{"formula": "Sr2Au3Sn6", "sg": "P-62m", "xc": "r²SCAN", "free-carrier plasma energy without interband screening [eV]": 3.38, "lowest principal unscreened plasma frequency [eV]": 2.98, "energy of the lowest plasmon mode [eV]": 12.12, "localised surface plasmon Q factor (−ε_1/ε_2) for 633 nm light": 0.20, "solar absorptivity of the opaque material [%]": 38, "light transmittance τ_v of a 10 nm layer [%]": 21}
{"formula": "Sr2Zn2Si", "sg": "C2/m", "xc": "r²SCAN", "free-carrier plasma energy without interband screening [eV]": 2.28, "lowest principal unscreened plasma frequency [eV]": 1.75, "energy of the lowest plasmon mode [eV]": 11.03, "localised surface plasmon Q factor (−ε_1/ε_2) for 633 nm light": 0.02, "solar absorptivity of the opaque material [%]": 51, "light transmittance τ_v of a 10 nm layer [%]": 35}
{"formula": "SnAsTe3", "sg": "R3m", "xc": "r2SCAN+rVV10", "free-carrier plasma energy without interband screening [eV]": 3.35, "lowest principal unscreened plasma frequency [eV]": 3.17, "energy of the lowest plasmon mode [eV]": 16.71, "interband transition threshold [eV]": 0.52, "solar absorptivity of the opaque material [%]": 39, "light transmittance τ_v of a 10 nm layer [%]": 11}
{"formula": "Mn2Pd6B", "sg": "Fm-3m", "xc": "r²SCAN", "free-carrier plasma energy without interband screening [eV]": 4.65, "energy of the lowest plasmon mode [eV]": 22.69, "localised surface plasmon Q factor (−ε_1/ε_2) for 633 nm light": 0.23, "solar absorptivity of the opaque material [%]": 40, "light transmittance τ_v of a 10 nm layer [%]": 18, "average interband contribution to Im(ε) in the 800–2500 nm range": 24}